With vdW-DF-cx, we obtain for SrGeCl4 [P21, no. 4] a total magnetic moment per formula unit of 0.00 μB.
With r2SCAN meta-GGA, we obtain for BeMgS4 [P21, no. 4] a total magnetic moment per formula unit of 0.00 μB.
With r2SCAN+U, we obtain for Fe2F7 [I4/mmm, no. 139] a total magnetic moment per formula unit of 0.00 μB.
With r2SCAN meta-GGA, we obtain for Ni9NbSb2 [P4/mmm, no. 123] a total magnetic moment per formula unit of 0.00 μB.
With r2SCAN meta-GGA, we obtain for ReVO6 [I4, no. 79] a total magnetic moment per formula unit of 0.00 μB.
Calculations on NaK3S2 [P21/m, no. 11] with HSEsol yield a total magnetic moment per formula unit of 0.00 μB.
Calculations on Al2HfSi [I-4m2, no. 119] with r2SCAN meta-GGA yield a total magnetic moment per formula unit of 0.00 μB.
Calculations on Lu4Sr3O9 [R32, no. 155] with r2SCAN+rVV10 yield a total magnetic moment per formula unit of 0.00 μB.
With RPBE, we obtain for ZnAgMn6N2 [P4/mmm, no. 123] (remark: another spin order may be lower) a total magnetic moment per formula unit of 10.66 μB.
Calculations on MnB2 [P6/mmm, no. 191] with AM05 yield a total magnetic moment per formula unit of 0.00 μB.
Calculations on Ni3K2F9 [Cmmm, no. 65] with r2SCAN+U yield a total magnetic moment per formula unit of 5.00 μB.
Calculations on ZrFe2Sb [Fm-3m, no. 225] with r2SCAN meta-GGA yield a total magnetic moment per formula unit of 0.00 μB.
Calculations on AuNa2 [I4/mcm, no. 140] with r2SCAN+rVV10 yield a total magnetic moment per formula unit of 0.00 μB.
With r2SCAN+U, we obtain for KI [Fm-3m, no. 225] a total magnetic moment per formula unit of 0.00 μB.
With r2SCAN meta-GGA, we obtain for ThY4N4 [I4/m, no. 87] a total magnetic moment per formula unit of 0.00 μB.
Calculations on FeMnLaO6 [P312, no. 149] with r2SCAN meta-GGA yield a total magnetic moment per formula unit of 0.00 μB.
With DFT (PBEsol), we obtain for NiCo2Fe2 [I4mm, no. 107] (remark: another spin order may be lower) a total magnetic moment per formula unit of 9.13 μB.
Calculations on MoW3N6 [P63/mcm, no. 193] with DFT (PBEsol) yield a total magnetic moment per formula unit of 0.00 μB.
With PBE+U, we obtain for CuEuC4 [I4/mmm, no. 139] (remark: another spin order may be lower) a total magnetic moment per formula unit of 6.9 μB.
With DFT (PBEsol), we obtain for Mn2FePtNi6Pd2 [P1] (remark: another spin order may be lower) a total magnetic moment per formula unit of 14.51 μB.
With DFT (PBEsol), we obtain for MnAu5 [P-62m] (remark: other calculations of this phase find no net moment) a total magnetic moment per formula unit of 4.26 μB.
Calculations on Cs5Ca2As2 [I4/mmm] with r2SCAN+rVV10 (remark: the magnetic order is undecided) yield a total magnetic moment per formula unit of 0.69 μB.
Calculations on Pu3CrK4S8 [R-3m, no. 166] with r2SCAN+rVV10 yield a total magnetic moment per formula unit of 18.00 μB.
Calculations on Eu2O6S [C2/c, no. 15] with r2SCAN+D3 yield a total magnetic moment per formula unit of 12.00 μB.
Calculations on SnF2 [Fm-3m, no. 225] with r2SCAN meta-GGA yield a total magnetic moment per formula unit of 0.00 μB.
With DFT (PBE), we obtain for Co6W7 [R-3m, no. 166] a total magnetic moment per formula unit of 0.00 μB.
With r2SCAN+rVV10, we obtain for MgBaI4 [I41/a, no. 88] a total magnetic moment per formula unit of 0.00 μB.
With r2SCAN meta-GGA, we obtain for SrLaCuS3 [Pnma] a total magnetic moment per formula unit of 0.00 μB.
With r2SCAN+rVV10, we obtain for BeLiKO2 [Pbcm, no. 57] a total magnetic moment per formula unit of 0.00 μB.
With r2SCAN meta-GGA, we obtain for Ti3O [P312] a total magnetic moment per formula unit of 0.00 μB.
Calculations on Hg3Ni2Te2F6 [P-3m1] with r2SCAN meta-GGA yield a total magnetic moment per formula unit of 4.00 μB.
With DFT (PBEsol), we obtain for α-AlLiO2 [R-3m, no. 166] a total magnetic moment per formula unit of 0.00 μB.